First-principles data

With r2SCAN+rVV10, we obtain for a P6₃/mmc Mg(0001)/R3̄m TlErS₂(0001) junction a shortest distance across of 3.01 Å and an interface dipole of 0.327 eV.

Calculations on an Im3̄m W(100)/Fm3̄m MgO(100) junction with r2SCAN+rVV10 yield a shortest distance across of 2.36 Å and an interface dipole of 2.52 eV.

With r2SCAN+rVV10, we obtain for a Pm3̄n Nb₃Au(111)/P2₁/c Ba₂Bi₂O₅(100) junction a shortest distance across of 1.80 Å and an interface dipole of 0.501 eV.

Calculations on a Fm3̄m Pd(111)/Fm3̄m HfO₂(111) junction with r2SCAN+rVV10 yield a shortest distance across of 2.15 Å and an interface dipole of 0.208 eV.

With r2SCAN+rVV10, we obtain for a Fm3̄m Ag(100)/P3̄m1 La₂O₂S(0001) junction a shortest distance across of 2.38 Å and an interface dipole of 1.02 eV.

Calculations on a P6₃/mmc La(0001)/R3̄m NaHF₂(011̄2) junction with r2SCAN+rVV10 yield a shortest distance across of 2.55 Å and an interface dipole of 1.47 eV.

Calculations on a Cmcm CrB(010)/R3̄m KPrTe₂(101̄1) junction, coincidence cell 2 with r2SCAN+rVV10 yield a shortest distance across of 2.56 Å and an interface dipole of 0.877 eV.

With r2SCAN+rVV10, we obtain for a P6₃22 Ni₃N(101̄1)/Fm3̄m GeTe(110) junction a shortest distance across of 2.34 Å and an interface dipole of -0.14 eV.